DFT results

| crystal | symmetry | functional | result | experimental value |
|---|---|---|---|---|
| Cs2SrTa2O7 | C2/c | r²SCAN | static relative permittivity 8.1 | - |
| Mg4Ni3AgSb4 | P-43m | PET-OMAD-S (machine-learned potential) | cell volume per atom 19.1 Å³ per atom | - |
| Mg5Zn2O7 | C2/m | GGA-PBE | static relative permittivity 14.4 | - |
| CrGeO4 | C2/m | r2SCAN+U | formation energy -1.97 eV per atom | - |
| In3BrCl2 | Cm | r²SCAN | mass per unit volume 4.18 g cm⁻³; signed distance to the hull of all other phases (positive above) 57 meV atom⁻¹; cohesive energy per atom 2.71 eV per atom | - |
| Ni3Sn2Te2 | R-3m | PET-MAD-S 1.6 (machine-learned potential) | minimum optical phonon frequency ω_min at the Γ point (imaginary modes negative) -67.32 cm⁻¹ | - |
| wurtzite CdSe | P63mc | GGA-PBEsol | unit-cell edge length a 4.308 angstrom; c 7.031 angstrom; mass per unit volume 5.625 g cm⁻³; mean nearest-neighbor separation 2.636 angstrom; minimum distance from Cd to its nearest neighbors 2.636 angstrom; distance from Cd to its farthest first-shell neighbor 2.641 angstrom | a = 4.298, c = 7.015 Å (hexagonal), density = 5.74 g/cm³ (300 K) |
| HgAl2CrF8 | Cmmm | HSE | theoretical band-gap energy 3.39 eV | - |